PET-OMat-S (machine-learned potential) gives Ca2As (space group I4/mmm, No. 139) a volume of the conventional unit cell of 331.5 Å³ and a number of formula units Z of 4.